Compound	Space group	Theory	Result
Ti8C4O3	C2/m	r²SCAN	PDOS(EF) of titanium 3d orbitals per eV per atom of Ti 0.70; PDOS(EF) of carbon 2p orbitals per eV per atom of C 0.076; PDOS(EF) of oxygen 2p orbitals per eV per atom of O 0.071
cubic Sc2PdCu	Fm-3m, no. 225	r²SCAN	PDOS(EF) of scandium 3d orbitals per eV per atom of Sc 0.78; PDOS(EF) of palladium 4d orbitals per eV per atom of Pd 0.19; PDOS(EF) of copper 3d orbitals per eV per atom of Cu 0.12
tetragonal ScMg3Au12	P4/mmm, no. 123	r²SCAN	PDOS(EF) of scandium 3d orbitals per eV per atom of Sc 0.92; PDOS(EF) of gold 5d orbitals per eV per atom of Au 0.097
monoclinic La4Sb2AsN2	C2/m, no. 12	r2SCAN+rVV10	PDOS(EF) of lanthanum 5d orbitals per eV per atom of La 0.097; PDOS(EF) of lanthanum 4f orbitals per eV per atom of La 0.059; PDOS(EF) of antimony 5s orbitals per eV per atom of Sb 0.007; PDOS(EF) of antimony 5p orbitals per eV per atom of Sb 0.75; PDOS(EF) of arsenic 4s orbitals per eV per atom of As 0.001; PDOS(EF) of arsenic 4p orbitals per eV per atom of As 0.42
monoclinic Zr5Ni	Cm, no. 8	r²SCAN	PDOS(EF) of zirconium 4d orbitals per eV per atom of Zr 1.13; PDOS(EF) of nickel 3d orbitals per eV per atom of Ni 0.45
cubic ScNiPdGa	F-43m, no. 216	r²SCAN	PDOS(EF) of scandium 3d orbitals per eV per atom of Sc 0.51; PDOS(EF) of nickel 3d orbitals per eV per atom of Ni 0.62; PDOS(EF) of palladium 4d orbitals per eV per atom of Pd 0.25; PDOS(EF) of gallium 4s orbitals per eV per atom of Ga 0.047; PDOS(EF) of gallium 4p orbitals per eV per atom of Ga 0.47
tetragonal ScNi4Al8	I4/mmm, no. 139	r²SCAN	PDOS(EF) of scandium 3d orbitals per eV per atom of Sc 0.71; PDOS(EF) of nickel 3d orbitals per eV per atom of Ni 0.41; PDOS(EF) of aluminum 3p orbitals per eV per atom of Al 0.18
orthorhombic CrTa4Te4	Pbam, no. 55	r2SCAN+rVV10	PDOS(EF) of chromium 3d orbitals per eV per atom of Cr 0.25; PDOS(EF) of tantalum 5d orbitals per eV per atom of Ta 0.29; PDOS(EF) of tellurium 5s orbitals per eV per atom of Te 0.002; PDOS(EF) of tellurium 5p orbitals per eV per atom of Te 0.067
NaLiRhO3	C2/m	r²SCAN	PDOS(EF) of rhodium 4d orbitals per eV per atom of Rh 1.92; PDOS(EF) of oxygen 2p orbitals per eV per atom of O 0.44
tetragonal BaIr2GaGe	P4/nmm, no. 129	r²SCAN	PDOS(EF) of barium 5d orbitals per eV per atom of Ba 0.31; PDOS(EF) of iridium 5d orbitals per eV per atom of Ir 0.35; PDOS(EF) of gallium 4s orbitals per eV per atom of Ga 0.085; PDOS(EF) of gallium 4p orbitals per eV per atom of Ga 0.25; PDOS(EF) of germanium 4s orbitals per eV per atom of Ge 0.070; PDOS(EF) of germanium 4p orbitals per eV per atom of Ge 0.18
tetragonal Hf2TiTaN	P4/mmm, no. 123	r²SCAN	PDOS(EF) of hafnium 5d orbitals per eV per atom of Hf 0.45; PDOS(EF) of titanium 3d orbitals per eV per atom of Ti 0.59; PDOS(EF) of tantalum 5d orbitals per eV per atom of Ta 0.80; PDOS(EF) of nitrogen 2p orbitals per eV per atom of N 0.022
monoclinic Sc4GaAsSe2	P2/m, no. 10	r²SCAN	PDOS(EF) of scandium 3d orbitals per eV per atom of Sc 0.34; PDOS(EF) of gallium 4s orbitals per eV per atom of Ga 0.002; PDOS(EF) of gallium 4p orbitals per eV per atom of Ga 0.33; PDOS(EF) of arsenic 4s orbitals per eV per atom of As 0.001; PDOS(EF) of arsenic 4p orbitals per eV per atom of As 0.051; PDOS(EF) of selenium 4p orbitals per eV per atom of Se 0.047